Computed values

According to r²SCAN+D4, Au4 H1 Pt1 (P-3m1) has a total magnetic moment of 0.00 μB/formula unit.

According to DFT (r2SCAN), Co1 Mo1 P1 (Pnma) (remark: the magnetic order is undecided) has a total magnetic moment of 0.14 μB/formula unit.

According to DFT (r2SCAN), Cu7 La1 O12 (Im-3) has a total magnetic moment of 0.00 μB/formula unit.

According to PBEsol+SOC, D03 Mn3Si (remark: doubtful) has a total magnetic moment of 1.07 μB/formula unit.

According to HSEsol, Al16 Ni1 Pb7 S16 Se16 (P2) has a total magnetic moment of 0.00 μB/formula unit.

At the r²SCAN+rVV10 level, Pd8GeTe (P-4) shows a total magnetic moment of 0.00 μB/formula unit.

According to DFT (r2SCAN), F6 Sn1 Zr1 (P2/c) has a total magnetic moment of 0.00 μB/formula unit.

According to DFT (PBE), Ba1 F8 Yb2 (C2/m) has a total magnetic moment of 2.00 μB/formula unit.

According to r²SCAN+rVV10, Cu1 Ge1 Te3 Zr1 (R3m) (remark: the magnetic order is undecided) has a total magnetic moment of 0.00 μB/formula unit.

According to r²SCAN+U, F6 Ni1 Rb3 (I4/m) has a total magnetic moment of 3.0 μB/formula unit.

According to DFT (r2SCAN), Fe1 Pt2 Ti1 (Fmmm) (remark: another spin order may be lower) has a total magnetic moment of 2.68 μB/formula unit.

According to hybrid DFT (HSE06), As1 Li1 Mn1 (P4/nmm) (remark: not the ground state; doubtful: the result may owe much to the strain of another method's geometry) has a total magnetic moment of 4.07 μB/formula unit.

At the DFT (PBEsol) level, Rb3In2Sb2 (Immm) shows a total magnetic moment of 0.00 μB/formula unit.

According to LDA (VWN), Mn3FeNi2 (P4/mmm) (remark: another spin order may be lower) has a total magnetic moment of 11.33 μB/formula unit.

At the DFT (r2SCAN) level, B1 Fe1 (Cmcm) shows a total magnetic moment of 1.92 μB/formula unit.

At the DFT (r2SCAN) level, Mg2Zn2InNS4 (P3m1) shows a total magnetic moment of 0.00 μB/formula unit.

At the r²SCAN+rVV10 level, Cl6 Pt1 W1 (P2/m) shows a total magnetic moment of 0.00 μB/formula unit.

According to r²SCAN+rVV10, Be1 F4 Li2 (Pnma) has a total magnetic moment of 0.00 μB/formula unit.

At the r²SCAN+U level, Ba4 Mn2 Nb2 O11 (I4/mmm) shows a total magnetic moment of 0.00 μB/formula unit.

According to DFT-LDA, MoMnP2 (P-3m1) (remark: another spin order may be lower) has a total magnetic moment of 1.40 μB/formula unit.

According to DFT (r2SCAN), Cd4 S1 Se3 (R3m) has a total magnetic moment of 0.00 μB/formula unit.

According to DFT (r2SCAN), Ga3 Hg1 In1 (I4mm) has a total magnetic moment of 0.00 μB/formula unit.

According to DFT (r2SCAN), Ag1 Ga5 S8 (P-42m) has a total magnetic moment of 0.00 μB/formula unit.

At the DFT (r2SCAN) level, Al1 Bi1 Nb6 (P4/mmm) shows a total magnetic moment of 0.00 μB/formula unit.

According to optPBE-vdW, C3 Cr1 Ta1 Zr1 (Imm2) (remark: another spin order may be lower) has a total magnetic moment of 1.98 μB/formula unit.

According to r²SCAN+U, B1 Mo1 O3 (R-3c) has a total magnetic moment of 0.00 μB/formula unit.

According to r²SCAN+U, Fe1 Li2 Mn1 O4 (P-1) has a total magnetic moment of 0.00 μB/formula unit.

At the DFT (r2SCAN) level, Al2 Ru3 Te1 (P4/nmm) (remark: the magnetic order is undecided) shows a total magnetic moment of 0.91 μB/formula unit.

At the DFT (r2SCAN) level, Ca1 Mg1 O4 (C2) shows a total magnetic moment of 0.00 μB/formula unit.

According to DD-RSH-CAM, Mn2F3I (Cm) (remark: not the ground state) has a total magnetic moment of 10.00 μB/formula unit.

According to DFT (r2SCAN), Ga1 O6 Sb1 Th1 (P312) has a total magnetic moment of 0.00 μB/formula unit.

At the DFT (r2SCAN) level, Pt1 Zr1 (Pm-3m) shows a total magnetic moment of 0.00 μB/formula unit.